[PW91] Fe3 Ni1 in No. 221 (remark: doubtful): volume of the conventional unit cell (Z = 1) = 41.90 Å³, volume per atom = 10.48 Å³
[r2SCAN+U] Sc3V2F15 in Pmm2: cell volume V (Z = 1) = 324.4 Å³
[DFT (PBEsol)] ordered V5In0.5Ga0.5 in No. 12: cell volume = 327.6 Å³, number of atoms in the cell = 24, volume per atom = 13.65 Å³
[mBEEF] MgZnPtO4 in Imma: cell volume (28 atoms) = 309.2 Å³
[r2SCAN meta-GGA] Br1 F2 Li1 Pb1 in No. 63: cell volume V = 380.0 Å³, number of formula units Z = 4
[r2SCAN+rVV10] Al2 Ge1 Sc1 in No. 139: cell volume V (8 atoms) = 137.7 Å³, volume per atom = 17.21 Å³
[MS2] Cu1 P2 Te2 Tl3 in No. 115: cell volume V = 232.0 Å³, number of formula units Z = 1, volume per atom = 28.99 Å³
[PET-OMat-S (machine-learned potential)] Mo1 O8 Pb2 W1 in No. 82: volume of the unit cell = 375.4 Å³, number of formula units Z = 2
[optB86b-vdW] hexagonal lanthanum(III) bromide: unit cell volume = 245.0 Å³, number of formula units Z = 2, volume per atom = 30.63 Å³
[r2SCAN meta-GGA] C5 Ti6 in No. 12: unit cell volume (Z = 2) = 244.2 Å³, volume per atom = 11.10 Å³
[r2SCAN+rVV10] digallium tritelluride (Ga2Te3) in No. 44: volume of the conventional unit cell (Z = 2) = 313.2 Å³, volume per atom = 31.32 Å³
[DFT (PBE)] ordered Mg0.5Zn0.5O in No. 156: unit cell volume = 98.28 Å³, number of atoms in the cell = 8
[DFT (PBEsol)] dicobalt nitride (Co2N) in No. 58: volume of the unit cell (6 atoms) = 52.87 Å³, volume per atom = 8.811 Å³
[r2SCAN meta-GGA] CoRu2PtNi3 in Imm2: unit cell volume = 172.2 Å³, number of formula units Z = 2
[r2SCAN meta-GGA] hafnon (hafnium orthosilicate): unit cell volume (24 atoms) = 258.7 Å³
[HSE06 hybrid DFT] As1 Cd1 Ga1 Te1 in No. 160: cell volume (hexagonal axes) = 342.1 Å³, number of formula units Z = 3, volume per atom = 28.51 Å³
[r2SCAN meta-GGA] Hf1 Mg1 N1 Sc2 in No. 123: cell volume V (Z = 1) = 89.95 Å³
[vdW-DF-cx] Li5 O5 Ta1 in No. 12: volume of the conventional unit cell (22 atoms) = 218.6 Å³, volume per atom = 9.934 Å³
[revTPSS] IrPtCu2 in P4mm: volume of the conventional unit cell (Z = 1) = 51.91 Å³
[Stillinger-Weber (force field)] ordered Cd0.4Zn0.6S0.6Se0.4 in No. 160: unit-cell volume (hexagonal axes, 30 atoms) = 690.8 Å³
[PET-OMAD-S (machine-learned potential)] Al2 Ir1 Ti1 in No. 119 (remark: doubtful: it relaxed to a cell whose proportions differ from the given one's by over 8%): cell volume (8 atoms) = 116.4 Å³
[GFN1-xTB (tight binding)] S1 Se1 W1 in No. 164: unit cell volume = 214.4 Å³, number of atoms in the cell = 12, volume per atom = 17.86 Å³
[r2SCAN meta-GGA] schreibersite (triiron phosphide): volume of the unit cell (Z = 8) = 362.6 Å³
[SevenNet-0 (machine-learned potential)] HfNbIr6 in Fm-3m: unit cell volume = 490.6 Å³, number of atoms in the cell = 32